Calculations on RbGaAl2Cl8 (space group R-3) with r²SCAN+rVV10 shifted to the HSE06 gap yield a refractive index at 589 nm (E ⊥ c) of 1.75 and a refractive index at 589 nm for light polarized along c of 1.74.

With r²SCAN shifted to the HSE06 gap, we obtain for TiPu3Rb2O12 (space group R-3m) a refractive index at 589 nm (E ⊥ c) of 2.77 and a refractive index at 589 nm for light polarized along c of 2.30.

Calculations on K3Tl3CrBr8 (space group C2/m) with r²SCAN+U+rVV10 shifted to the HSE06 gap yield a refractive index for 589 nm light polarised at an angle of 15° to the a-axis of 1.79, an index of refraction along b at a wavelength of 589 nm of 1.81 and an index of refraction at 589 nm for light polarized 20° from the c-axis of 1.85.

Calculations on hexagonal diamond Si (space group P63/mmc) with r²SCAN shifted to the HSE06 gap yield a refractive index at 589 nm (E ⊥ c) of 3.72 and a refractive index at 589 nm for light polarized along c of 3.92. As measured, Si (Fd-3m) has a refractive index of 3.48 (at 1550 nm). As measured, Si (diamond, Fd-3m) has a refractive index of 3.4 (300 K).

Calculations on PuYCsI6 (space group P312) with r²SCAN+rVV10 shifted to the HSE06 gap yield a refractive index at 589 nm (E ⊥ c) of 2.50 and a refractive index at 589 nm for light polarized along c of 1.96.

Calculations on AuLaBaTe3 (space group Cmcm) with r²SCAN+rVV10 shifted to the HSE06 gap yield a refractive index na at 589 nm of 3.62, an index of refraction along b at a wavelength of 589 nm of 3.47 and a refractive index at 589 nm for light polarized along c of 3.47.

With r²SCAN+rVV10 shifted to the HSE06 gap, we obtain for C12H11CdN9O3 (space group C2) an index of refraction at 589 nm for light polarized 47° from the c-axis of 1.59, an index of refraction along b at a wavelength of 589 nm of 1.70 and a refractive index for 589 nm light polarised at an angle of 32° to the a-axis of 1.98.

With r²SCAN shifted to the HSE06 gap + spin-orbit coupling, we obtain for KPaGeO5 (space group C2/c) a refractive index for 589 nm light polarised at an angle of 14° to the a-axis of 1.77, an index of refraction along b at a wavelength of 589 nm of 1.80 and an index of refraction at 589 nm for light polarized 11° from the c-axis of 1.83.

With r²SCAN+rVV10 shifted to the HSE06 gap, we obtain for C2H10MgN8O4 (space group P21/c) an index of refraction at 589 nm for light polarized 17° from the c-axis of 1.47, a refractive index for 589 nm light polarised at an angle of 23° to the a-axis of 1.71 and an index of refraction along b at a wavelength of 589 nm of 1.74.

With r²SCAN shifted to the HSE06 gap, we obtain for GaNaOS (space group Pmc21) a refractive index na at 589 nm of 2.06, an index of refraction along b at a wavelength of 589 nm of 1.91 and a refractive index at 589 nm for light polarized along c of 1.85.

Calculations on Ga2AgTe3I (space group Cm) with r²SCAN+rVV10 shifted to the HSE06 gap yield an index of refraction along b at a wavelength of 589 nm of 2.92, an index of refraction at 589 nm for light polarized 9° from the c-axis of 3.17 and a refractive index n for 589 nm light polarised nearly normal to the b–c plane of 3.25.

With r²SCAN+rVV10 shifted to the HSE06 gap, we obtain for C12H15ClFN (space group P21) an index of refraction along b at a wavelength of 589 nm of 1.58, a refractive index for 589 nm light polarised at an angle of 46° to the a-axis of 1.68 and an index of refraction at 589 nm for light polarized 30° from the c-axis of 1.83.